rhodium diselenide (RhSe2) (space group P63/mmc, hexagonal) | PBE+D3(BJ) | volume of the conventional unit cell (6 atoms) 117.2 Å³
FeCdAgF6 (space group P42nm, tetragonal) | r²SCAN+U | volume of the conventional unit cell (Z = 2) 260.6 Å³ | volume per atom 14.48 Å³
Ga25CsGe23Te24 (space group R3, rhombohedral) | r²SCAN+rVV10 | volume of the conventional unit cell (hexagonal axes) 6975 Å³ | number of formula units Z 3
rock-salt NbC (space group Fm-3m) | r²SCAN+rVV10 | volume of the conventional unit cell 91.21 Å³ | number of formula units Z 4
LaY3Ni4 (space group Cm) | HSEsol | volume of the conventional unit cell (Z = 2) 318.0 Å³
CdHgZnS3 (space group P3m1) | MACE-MPA-0 (machine-learned potential) | volume of the conventional unit cell (6 atoms) 146.8 Å³
ordered NaAu4In0.5Al3.5 (space group P1, triclinic) | r2SCAN | volume of the conventional unit cell 379.4 Å³ | number of atoms in the cell 18
wurtzite zinc telluride | PBE+D3(BJ) | volume of the conventional unit cell 114.1 Å³ | number of atoms in the cell 4
1:2 ordered perovskite barium magnesium niobate | r²SCAN+D3 | volume of the conventional unit cell (Z = 1) 203.7 Å³
CuWTi (space group I4mm, tetragonal) | r2SCAN | volume of the conventional unit cell (Z = 2) 87.59 Å³
Tl2PdSnSe4 (space group I4/mcm) | r2SCAN | volume of the conventional unit cell (Z = 4) 895.4 Å³
ordered Ge0.5Si0.5AsCl (space group Pmm2, orthorhombic) | r²SCAN+D3(BJ) | volume of the conventional unit cell 152.7 Å³ | number of atoms in the cell 6
ordered GaP0.8Sb0.2 (space group Imm2, orthorhombic) | LDA | volume of the conventional unit cell 422.4 Å³ | number of atoms in the cell 20
Sr2Cu2Al (space group Immm) | PBEsol | volume of the conventional unit cell 239.1 Å³ | number of formula units Z 2
Cd3SbCl3 (space group Pm) | r2SCAN | volume of the conventional unit cell (7 atoms) 236.3 Å³
Y3Cu9Al2 (space group Immm) | r²SCAN+rVV10 | volume of the conventional unit cell 441.3 Å³ | number of atoms in the cell 28
TlBiO2 (space group P2/c) | r2SCAN | volume of the conventional unit cell (Z = 2) 171.5 Å³
Ga2Ge2O7 (space group P21/c, monoclinic) | r2SCAN | volume of the conventional unit cell 264.2 Å³ | number of formula units Z 2
W5Ti4 (space group P-3m1, trigonal) | PBEsol | volume of the conventional unit cell 140.4 Å³ | number of atoms in the cell 9
AgFrS (space group Cmcm, orthorhombic) | PBEsol | volume of the conventional unit cell 411.3 Å³ | number of formula units Z 4
zirconium ditelluride (ZrTe2) (space group C2/m, monoclinic) | LDA | volume of the conventional unit cell 171.3 Å³ | number of atoms in the cell 6 | volume per atom 28.55 Å³
VAgTeO6 (space group P-31c, trigonal) | r²SCAN+U | volume of the conventional unit cell (18 atoms) 226.8 Å³ | volume per atom 12.60 Å³
ordered Y2S2.5Te0.5 (space group C2/m, monoclinic) | HSE06 | volume of the conventional unit cell 554.8 Å³ | number of atoms in the cell 20 | volume per atom 27.74 Å³
Sn2MnY6 (space group P-62m, hexagonal) | MACE-MPA-0 (machine-learned potential) | volume of the conventional unit cell (Z = 1) 253.7 Å³